Computed values

With r²SCAN, we obtain for Be3Co [#225] a shear modulus of 93 GPa and a Young's modulus of 233 GPa.
Calculations on Cs2GaAlTe4 [C2] with HSE yield a calculated band gap of 2.41 eV.
Calculations on In2ScS4 [#74] with optB88-vdW yield a density of states within about 0.4 eV of the Fermi level of 0.419 states/eV per atom.
Calculations on La8As3NTe4 [#166] with r2SCAN+rVV10 yield a states at Fermi level with spin-orbit coupling of 0.41 per eV per atom.
With r²SCAN, we obtain for amorphous Si0.61Al0.39O0.654N0.767 (remark: a learned potential made the glass) a static dielectric constant of 8.092.
With r²SCAN, we obtain for In2AgMg [#166] an absorption of a small sphere in water (400 to 700 nm) of 7.3 μm²/μm³ and an absorption of a small sphere in water (700 to 1350 nm) of 2.0 μm²/μm³.
With r²SCAN, we obtain for CaO3 [#41] a calculated least direct gap of 3.01 eV.
With r2SCAN+rVV10, we obtain for InSeF [#12] an elastic constant (C44) of 13.3 GPa, an elastic constant (C55) of 22.5 GPa, an elastic constant (C66) of 3.9 GPa, an elastic constant (C15) of -14.9 GPa, an elastic constant (C25) of -8.6 GPa and an elastic constant (C35) of -18.1 GPa.